{"formula": "Ba2Fe2OSe2F2", "sg": "I4/mmm", "case": "at 300 K", "xc": "r2SCAN meta-GGA", "intragranular κ_lat along the a axis (grain size 100 nm) [W/(m K)]": 3.1, "lattice thermal conductivity along the b axis within a single 100 nm grain [W/(m K)]": 3.1, "single-grain lattice thermal conductivity κ_l (c axis, 100 nm grain) [W/(m K)]": 1.4}
{"formula": "Cu3TaTeSe2S", "sg": "Cm", "case": "at 600 K", "xc": "r2SCAN meta-GGA", "intragranular κ_lat along the a axis (grain size 100 nm) [W/(m K)]": 1.4, "lattice thermal conductivity along the b axis within a single 100 nm grain [W/(m K)]": 1.4, "single-grain lattice thermal conductivity κ_l (c axis, 100 nm grain) [W/(m K)]": 1.4}
{"formula": "monoclinic AgO7P2Sc", "sg": "P21/c, monoclinic", "case": "calculated at 300 K", "xc": "r2SCAN meta-GGA", "intragranular κ_lat along the a axis (grain size 100 nm) [W/(m K)]": 0.97, "lattice thermal conductivity along the b axis within a single 100 nm grain [W/(m K)]": 0.92, "single-grain lattice thermal conductivity κ_l (c axis, 100 nm grain) [W/(m K)]": 1.2}
{"formula": "monoclinic AsMg2P3Si2", "sg": "C2, monoclinic", "case": "calculated at 300 K", "xc": "r2SCAN meta-GGA", "intragranular κ_lat along the a axis (grain size 100 nm) [W/(m K)]": 7.8, "lattice thermal conductivity along the b axis within a single 100 nm grain [W/(m K)]": 7.8, "single-grain lattice thermal conductivity κ_l (c axis, 100 nm grain) [W/(m K)]": 8.7}
{"formula": "monoclinic O6WY2", "sg": "P2/c, monoclinic", "case": "calculated at 300 K", "xc": "r2SCAN meta-GGA", "intragranular κ_lat along the a axis (grain size 100 nm) [W/(m K)]": 3.0, "lattice thermal conductivity along the b axis within a single 100 nm grain [W/(m K)]": 3.6, "single-grain lattice thermal conductivity κ_l (c axis, 100 nm grain) [W/(m K)]": 2.9}
{"formula": "monoclinic BaMnO8P2", "sg": "C2/m, monoclinic", "case": "calculated at 600 K", "xc": "r2SCAN+U", "intragranular κ_lat along the a axis (grain size 100 nm) [W/(m K)]": 1.6, "lattice thermal conductivity along the b axis within a single 100 nm grain [W/(m K)]": 2.5, "single-grain lattice thermal conductivity κ_l (c axis, 100 nm grain) [W/(m K)]": 1.1}
{"formula": "triclinic Ag2AsPS4", "sg": "P1, triclinic", "case": "calculated at 300 K", "xc": "r2SCAN+rVV10", "intragranular κ_lat along the a axis (grain size 100 nm) [W/(m K)]": 0.73, "lattice thermal conductivity along the b axis within a single 100 nm grain [W/(m K)]": 0.68, "single-grain lattice thermal conductivity κ_l (c axis, 100 nm grain) [W/(m K)]": 1.2}
{"formula": "orthorhombic Ba2GeN2", "sg": "Cmce, orthorhombic", "case": "calculated at 300 K", "xc": "r2SCAN meta-GGA", "remark": "metallic, and in good metals electrons carry most of the heat; the lattice part leaves out scattering by electrons, so may be too high", "intragranular κ_lat along the a axis (grain size 100 nm) [W/(m K)]": 1.2, "lattice thermal conductivity along the b axis within a single 100 nm grain [W/(m K)]": 1.0, "single-grain lattice thermal conductivity κ_l (c axis, 100 nm grain) [W/(m K)]": 0.94}
{"formula": "olivine-type AsLiMgO4", "case": "calculated at 300 K", "xc": "r2SCAN meta-GGA", "intragranular κ_lat along the a axis (grain size 100 nm) [W/(m K)]": 2.0, "lattice thermal conductivity along the b axis within a single 100 nm grain [W/(m K)]": 3.1, "single-grain lattice thermal conductivity κ_l (c axis, 100 nm grain) [W/(m K)]": 2.9}
{"formula": "monoclinic ordered Sc2Se2.5S0.5", "sg": "C2/m, monoclinic", "case": "calculated at 600 K", "xc": "r2SCAN meta-GGA", "intragranular κ_lat along the a axis (grain size 100 nm) [W/(m K)]": 1.2, "lattice thermal conductivity along the b axis within a single 100 nm grain [W/(m K)]": 2.3, "single-grain lattice thermal conductivity κ_l (c axis, 100 nm grain) [W/(m K)]": 0.82}
{"formula": "tetragonal Cu2HfMnS4", "sg": "I-42m, tetragonal", "case": "calculated at 300 K", "xc": "r2SCAN meta-GGA", "intragranular κ_lat along the a axis (grain size 100 nm) [W/(m K)]": 2.0, "lattice thermal conductivity along the b axis within a single 100 nm grain [W/(m K)]": 2.0, "single-grain lattice thermal conductivity κ_l (c axis, 100 nm grain) [W/(m K)]": 1.6}
{"formula": "tetragonal O4TmV", "sg": "I41/amd, tetragonal", "case": "calculated at 600 K", "xc": "r2SCAN meta-GGA", "intragranular κ_lat along the a axis (grain size 100 nm) [W/(m K)]": 2.9, "lattice thermal conductivity along the b axis within a single 100 nm grain [W/(m K)]": 2.9, "single-grain lattice thermal conductivity κ_l (c axis, 100 nm grain) [W/(m K)]": 3.8}